crystal & symmetry & theory & result \\
\hline
cubic IrMoTi₂ & #225 & r2SCAN & conventional cell volume (16 atoms) 240.6 Å³; volume per atom 15.04 Å³ \\
SnCuTb$_{3}$Se$_{7}$ & P6$_{3}$ & r2SCAN & conventional cell volume 587.5 Å³; number of formula units Z 2 \\
Zn$_{3}$Ca$_{2}$SrBa$_{6}$ & Cmm2 & r2SCAN & conventional cell volume 1062 Å³; number of formula units Z 2; volume per atom 44.27 Å³ \\
Al$_{2}$GaInSb$_{4}$ & I$\bar{4}$ & PET-OMat-S (machine-learned potential) & conventional cell volume 506.5 Å³; number of atoms in the cell 16 \\
PbRbTe$_{2}$ & I4/mcm & PET-OMat-S (machine-learned potential) & conventional cell volume (16 atoms) 632.0 Å³; volume per atom 39.50 Å³ \\
AlB4P5 & R3m & PBEsol+D4 & conventional cell volume (hexagonal axes, Z = 3) 383.5 Å³ \\
SnPd$_{5}$Se$_{2}$ & I4/mmm & rVV10 & conventional cell volume (16 atoms) 303.9 Å³ \\
Ga$_{2}$In$_{6}$As$_{4}$Sb$_{3}$P & Fmm2 & MACE-MPA-0 (machine-learned potential) & conventional cell volume (64 atoms) 1921 Å³; volume per atom 30.02 Å³ \\
SnGe$_{3}$C$_{4}$ & R$\bar{3}$m & GFN1-xTB (tight binding) & conventional cell volume (hexagonal axes) 642.3 Å³; number of formula units Z 6 \\
Cs2SO4 & Pnma & HSE06 & conventional cell volume (28 atoms) 582.7 Å³ \\
ZnAg$_{4}$La & Cmmm & LDA & conventional cell volume 230.1 Å³; number of formula units Z 2 \\
Mo$_{4}$TiNb & Cmmm & r2SCAN & conventional cell volume (Z = 2) 192.2 Å³; volume per atom 16.02 Å³ \\